DFT results

- hexagonal LaPtPb (space group No. 189): r²SCAN crystallographic density Dx 12.00 g/cc, ΔE vs. competing phases -47 meV/atom, cohesive energy 5.15 eV per atom, DOS at EF 0.39 per eV per atom
- K2ReMnH6 (space group Fm-3m): r²SCAN crystallographic density Dx 4.64 g/cc, cohesive energy 2.60 eV per atom
- orthorhombic barium gallate (BaGa2O4) (space group No. 46): r2SCAN+U crystallographic density Dx 5.25 g/cc
- triclinic Si3(NH3)Cl11N (space group No. 1): r2SCAN+D4 crystallographic density Dx 1.94 g/cc
- Ti3Te4 (space group C2/m): r2SCAN+rVV10 crystallographic density Dx 6.30 g/cc, ΔE vs. competing phases -23 meV/atom, cohesive energy 4.41 eV per atom, DOS at EF 0.56 per eV per atom
- hexagonal YMgPd (space group No. 189), NM calculation: r²SCAN crystallographic density Dx 5.62 g/cc, cohesive energy 4.00 eV per atom, DOS at EF 0.787 per eV per atom
- orthorhombic CuSe2Cl (space group No. 24): r2SCAN+rVV10 crystallographic density Dx 4.37 g/cc, ΔE vs. competing phases 17 meV/atom, cohesive energy 3.07 eV per atom
- cubic RbGaH4 (space group No. 216): r²SCAN crystallographic density Dx 2.46 g/cc, ΔE vs. competing phases 25 meV/atom, cohesive energy 2.39 eV per atom